DFT results

[r2SCAN with HSE06 band edges] Li2SrGeS4 (space group I-42m), F on S's site, in the growth that favours it most: ΔEf(q = +1) with the Fermi energy at the VBM = -0.12 eV, ΔEf(q = 0) with the Fermi energy at the VBM = 2.03 eV, ΔEf(q = -1) with the Fermi energy at the VBM = 3.96 eV
[r2SCAN] AuInNiY (space group F-43m, No. 216): abs. cross section per particle volume (small sphere in water, 400–700 nm) = 28 μm²/μm³, abs. cross section per particle volume (small sphere in water, 700–1350 nm) = 5.2 μm²/μm³
[r2SCAN] Nb5Ru4V (space group C2/m, No. 12), 99Ru Mössbauer parameters: average isomer shift relative to Ru metal = 0.03 mm/s
[r2SCAN+U] Cu3O12SrZr4 (space group Im-3, No. 204): energy above the ground-state hull = 58 meV atom⁻¹, density ρ = 5.83 g/cm^3
[r2SCAN+rVV10] Ru(10-10) contact to 1L α-In2Se3 (octahedral In down) (remark: the sheet didn't stay whole): energy per unit area to separate the interface into unrelaxed slabs = 3.775 J m⁻², equilibrium interlayer distance deq = 1.828 Å, work function Φ of the contact = 4.847 eV, shift of the vacuum level caused by the 2D overlayer = -0.375 eV
[r2SCAN] Al2C3Ti5 MAX phase: phonon energy at which the cumulative resistivity at 77 K reaches 50% of its total = 25 meV
[r2SCAN] GdNp2O2Se3 (space group I4/mmm, No. 139): energy above the ground-state hull = 15 meV atom⁻¹, cohesive energy per atom = 5.92 eV/atom, density ρ = 8.62 g/cm^3, SOC-corrected formation energy = -2.644 eV/atom
[r2SCAN] IrRh3Sr2 (0001) (space group R-3m, No. 166), outermost layer half a layer of Ir, subsurface Sr: outward shift δz of outer Ir atoms with respect to mid-slab = -0.37 Å
[r2SCAN] PSSc (space group P4/nmm, No. 129): heat of formation = -1.55 eV/atom
[r2SCAN+rVV10] a-Ge–Sb–Te–Se (32 at.% Ge, 29 at.% Sb, 29 at.% Te and 10 at.% Se) (remark: a learned potential made the glass): harmonic phonon specific heat at 100 K = 0.187 J/g·K, harmonic phonon specific heat at 150 K = 0.213 J/g·K, harmonic phonon specific heat at 200 K = 0.224 J/g·K, harmonic phonon specific heat at 250 K = 0.230 J/g·K, harmonic phonon specific heat at room temperature = 0.233 J/g·K, harmonic phonon specific heat at 400 K = 0.237 J/g·K
[r2SCAN+rVV10] Ba2ZnS3 (space group Pnma), (101) surface, ending in Ba over 2 S and BaS: outward shift δz of outer Ba atoms with respect to mid-slab = -0.36 Å
[HSEsol] CdCuO6Se2 (space group P21/c, No. 14): heat of formation = -0.94 eV/atom
[r2SCAN] MgRuSn (space group Imma, No. 74), 119Sn Mössbauer parameters: Sn IS vs. CaSnO3 or SnO2 = 1.76 mm/s, electric quadrupole splitting at the tin nucleus = -2.90 mm/s, Vzz(Sn) = 34.6 ×10²¹ V/m², ηQ(Sn) = 0.23
[HSE06] AgZnGaS3 (space group Cm): calculated smallest valence-to-conduction band separation at the same k-point = 1.98 eV
[r2SCAN] LaCo3 (space group Pmmn): N_5d(EF) of La in states/(eV·La atom) = 0.55, N_4f(EF) of La in states/(eV·La atom) = 0.046, N_3d(EF) of Co in states/(eV·Co atom) = 0.46
[r2SCAN] FeOsTe4 (space group P2/m, No. 10): electron effective mass along a direction 5° from [101] = 0.72 m_e, electron effective mass along b = 1.9 m_e, electron effective mass along a direction 5° from [10−1] = 5.5 m_e
[r2SCAN] ZrTi2Ag (space group P4/mmm): first-neighbor distance r(Ti–Ag) = 2.89 Å, first-neighbor distance r(Zr–Ti) = 3.01 Å
[r2SCAN] stannite Cu2GeMnTe4: compression modulus = 51 GPa
[r2SCAN with spin–orbit coupling] C7H9NO2 (space group P-1): r²SCAN bandgap including SOC = 3.91 eV
[r2SCAN+U, scaled to measurement] BeCa2F4O4Se (space group I-4m2, No. 119), ion: Mn2+: photoluminescence (PL) emission energy of divalent manganese from r2SCAN with a Hubbard U correction = 2.63 eV
[r2SCAN] B2F2MgO3 (space group P21, No. 4): mean atomic volume = 8.5 A^3/atom
[r2SCAN] L12 LaSn3 (111), outermost layer LaSn3, subsurface LaSn3: surface energy = 0.51 J m⁻²
[r2SCAN] BaSr3Ti4O12 (space group I4mm), neutral Ti vacancy, Ti-rich: variation of the total magnetic moment = 0.0 Bohr magnetons
[r2SCAN+rVV10 with HSE06 band edges] CuInGeSe4 (space group I-4), Al on Ge's site, in the growth that favours it most: formation energy with the Fermi level at midgap = 0.09 eV